compound & symmetry & theory & result \\
\hline
La$_{3}$Co$_{5}$ZrO$_{14}$ & P1 & PBE+U & cell volume V (23 atoms) 311.2 Å³ \\
CuInTeS & I2$_{1}$2$_{1}$2$_{1}$ & r²SCAN+rVV10 & volume of the unit cell (Z = 4) 402.4 Å³ \\
Hf$_{2}$ZrSeS$_{5}$ & Cm & GGA-PBEsol & unit cell volume (18 atoms) 403.6 Å³ \\
CaMg$_{2}$As$_{2}$ & P$\bar{3}$m1 & SevenNet-l3i5 (machine-learned potential) & conventional cell volume 118.8 Å³; number of formula units Z 1; volume per atom 23.76 Å³ \\